DFT (r2SCAN) predicts that the (11-20) surface of Ga5N2P2Sb in R3m (5.5 Å film) has a surface electron affinity of 4.44 eV.

r2SCAN with HSE06 band edges gives an oxygen-site vacancy in CaBi2O4 in C2/c, No. 15 (site 8f at 0.1 0.06 0.28) (remark: further charges may be stable) an emission width at 300 K (hole capture at charge +1) of 0.70 eV.